First-principles data

Compound  Symmetry  Theory  Result
Ni2MnTeO6  R3  r²SCAN+U  volume of the conventional unit cell (hexagonal axes, 30 atoms) 325.8 Å³; volume per atom 10.86 Å³
tetragonal copper(II) oxide  P4/nmm  rev-vdW-DF2  volume of the unit cell 47.25 Å³; number of atoms in the cell 4
tetragonal RbAgCdTe₂  I-4m2  PBEsol  unit cell volume 309.6 Å³; number of formula units Z 2
rhombohedral Hg₃Zn₂STe₄  R3m  r²SCAN  unit-cell volume (hexagonal axes) 923.7 Å³; number of formula units Z 3
tetragonal LiBa₄AgC₂O₁₀  I-42m  PBEsol  unit cell volume (Z = 2) 509.1 Å³; volume per atom 14.14 Å³
tetragonal YAu₂Si₂  I4/mmm  PBEsol  volume of the unit cell (10 atoms) 179.9 Å³
trigonal Ga₂SeS  P-3m1  HSE06+D3  unit cell volume 177.8 Å³; number of formula units Z 2
orthorhombic CoGa₂Al  Cmcm  r²SCAN  cell volume 222.1 Å³; number of atoms in the cell 16